We ran DFT-r2SCAN on Ni15Cu4Zn (P4/mmm) and found that its mean Bader basin volume (Ni) is 10.9 Å³, its mean Bader basin volume (Cu) is 10.5 Å³ and its mean Bader basin volume (Zn) is 10.4 Å³.